{"formula": "copper zinc tin sulphide", "sg": "P-42c, no. 112", "xc": "HSE06 with spin–orbit coupling", "undoped conductivity over relaxation time (900 K) [×10¹⁸ per Ω m s]": 0.0023}
{"formula": "Ge3 Se1 Te2", "sg": "P3m1, no. 156", "xc": "HSE06 with spin–orbit coupling", "undoped conductivity over relaxation time (a, 300 K) [×10¹⁸ per Ω m s]": 5.6e-05, "undoped conductivity over relaxation time (a, 600 K) [×10¹⁸ per Ω m s]": 0.039, "undoped conductivity over relaxation time (a, 900 K) [×10¹⁸ per Ω m s]": 0.48, "undoped conductivity over relaxation time (c, 600 K) [×10¹⁸ per Ω m s]": 0.044, "undoped conductivity over relaxation time (c, 900 K) [×10¹⁸ per Ω m s]": 0.48}
{"formula": "Se5 Sn1", "sg": "C2/m, no. 12", "xc": "r2SCAN with spin–orbit coupling", "remark": "The undoped crystal's own electrons and holes change the coefficient by 10 μV/K or more up to 10¹⁸ per cm³ at 600 K and up to 10¹⁹ at 900 K, and the second set's often at heavier doping and lower temperature too. Those values, of which some even have their sign reversed, hang on the gap, and on giving electrons and holes the same relaxation time. r2SCAN usually makes a gap too narrow. HSE06 gives these bands a gap of 0.76 eV", "undoped conductivity over relaxation time (best conducting, 300 K) [×10¹⁸ per Ω m s]": 0.00017, "undoped conductivity over relaxation time (best conducting, 600 K) [×10¹⁸ per Ω m s]": 0.072, "undoped conductivity over relaxation time (best conducting, 900 K) [×10¹⁸ per Ω m s]": 0.74, "undoped conductivity over relaxation time (second, 300 K) [×10¹⁸ per Ω m s]": 0.00016, "undoped conductivity over relaxation time (second, 600 K) [×10¹⁸ per Ω m s]": 0.070, "undoped conductivity over relaxation time (second, 900 K) [×10¹⁸ per Ω m s]": 0.72}
{"formula": "AuScSnTe3", "sg": "P21/m", "xc": "r2SCAN with spin–orbit coupling", "remark": "The undoped crystal's own electrons and holes change the coefficient by 10 μV/K or more up to 10¹⁹ per cm³ at 600 K and up to 10²⁰ at 900 K, and the second set's often at heavier doping and lower temperature too. Those values hang on the gap, and on giving electrons and holes the same relaxation time. r2SCAN usually makes a gap too narrow. HSE06 gives these bands a gap of 0.54 eV", "undoped conductivity over relaxation time (300 K) [×10¹⁸ per Ω m s]": 0.014, "undoped conductivity over relaxation time (600 K) [×10¹⁸ per Ω m s]": 0.60, "undoped conductivity over relaxation time (900 K) [×10¹⁸ per Ω m s]": 2.6}
{"formula": "B4 Mg1 Os3", "sg": "Cmcm, no. 63", "xc": "r2SCAN with spin–orbit coupling", "remark": "The undoped crystal's own electrons and holes change the coefficient by 10 μV/K or more up to 10²¹ per cm³ at 300 K, up to 10²¹ at 600 K and up to 10²¹ at 900 K, and the second set's often at heavier doping and lower temperature too. Those values, of which some even have their sign reversed, hang on the overlap, and on giving electrons and holes the same relaxation time. r2SCAN can close a real gap. HSE06 gives these bands no gap", "undoped conductivity over relaxation time (300 K) [×10¹⁸ per Ω m s]": 230, "undoped conductivity over relaxation time (600 K) [×10¹⁸ per Ω m s]": 220, "undoped conductivity over relaxation time (900 K) [×10¹⁸ per Ω m s]": 210}
{"formula": "Sc4GeTe4", "sg": "C2/m", "xc": "r2SCAN with spin–orbit coupling", "remark": "The undoped crystal's own electrons and holes change the coefficient by 10 μV/K or more up to 10²⁰ per cm³ at 300 K, up to 10²⁰ at 600 K and up to 10²⁰ at 900 K, and the second set's often at heavier doping and lower temperature too. Those values, of which some even have their sign reversed, hang on the overlap, and on giving electrons and holes the same relaxation time. r2SCAN can close a real gap. HSE06 gives these bands no gap", "undoped conductivity over relaxation time (third, 300 K) [×10¹⁸ per Ω m s]": 36, "undoped conductivity over relaxation time (third, 600 K) [×10¹⁸ per Ω m s]": 37, "undoped conductivity over relaxation time (third, 900 K) [×10¹⁸ per Ω m s]": 39}
{"formula": "pseudocubic Si3P4", "sg": "P-43m", "xc": "HSE06 with spin–orbit coupling", "undoped conductivity over relaxation time (600 K) [×10¹⁸ per Ω m s]": 0.00079, "undoped conductivity over relaxation time (900 K) [×10¹⁸ per Ω m s]": 0.042}
{"formula": "Bi3AsS3", "sg": "P21/m", "xc": "HSE06 with spin–orbit coupling", "undoped conductivity over relaxation time (300 K) [×10¹⁸ per Ω m s]": 0.73, "undoped conductivity over relaxation time (600 K) [×10¹⁸ per Ω m s]": 3.0, "undoped conductivity over relaxation time (900 K) [×10¹⁸ per Ω m s]": 6.2}